Calculated properties

Ga$_2$Nb (space group I4$_1$/amd, No. 141) / DFT (r2SCAN) / volume per atom 16.1 Å³/atom
Al$_4$OsRu (space group Cmmm, No. 65) / DFT-PBEsol / computed electronic band gap 0.00 eV